{"formula": "AgGe2AsSe6", "sg": "C2/c", "xc": "r²SCAN+rVV10", "mean on site force constant (Ag) [N/m]": 64, "mean on site force constant (Ge) [N/m]": 182, "mean on site force constant (As) [N/m]": 114, "mean on site force constant (Se) [N/m]": 111}
{"formula": "TaAgAl2", "sg": "P4/mmm", "xc": "LDA", "volume [Å³/atom]": 15.7}
{"formula": "Al2O3", "case": "Au migration by the interstitial mechanism, θ-phase, charge +1", "xc": "RPA+ on HSE06's orbitals", "remark": "this method missed its lab check", "migration barrier (along [0 1 0]) [eV]": 0.40}
{"formula": "Mn3Al2Sn5Si4", "sg": "P4/mmm", "xc": "r²SCAN", "largest atomic moment [μB]": 0.89, "magnetisation [T]": 0.00, "size of the spin polarisation at Fermi level [%]": 0.00, "lead of parallel spins over the best other order [meV per magnetic atom]": -30}